According to r2SCAN+U+rVV10, monoclinic CdMnBr₄ (space group P2/m) has a conduction-band mass along the layers of 0.33 m₀, a m*_DOS (electrons) of 0.37 m₀, a 300 K effective density of conduction-band states NC of 5.7e+18 cm⁻³, a separation between the lowest conduction band and the next one of the same spin of 0.53 eV, a mh of 1.7 m₀ and an in-plane hole effective mass of 1.2 m₀.
At the DFT-r2SCAN level, monoclinic AgRuF₇ (space group P2₁/c) shows a conduction-band mass along the layers of 1.8 m₀, a m*_DOS (electrons) of 8.3 m₀, a 300 K effective density of conduction-band states NC of 6e+20 cm⁻³, a separation between the lowest conduction band and the next one of the same spin of 0.00 eV, a mh of 2.4 m₀ and an in-plane hole effective mass of 1.6 m₀.